DFT results

HfSTe (P3m1) | PBE+D3(BJ) | density 7.449 g/cm³ | average distance from each atom to its closest neighbor 2.647 Å | a-axis length 3.734 Å | unit cell dimension c 6.242 Å | Te–neighbour distance averaged over the 3 closest atoms 2.881 Å
CoYC (P4₂/mmc) | GGA-PBE | theoretical band gap 0.0 eV; vs measured: band gap 0 eV (a metal, no gap)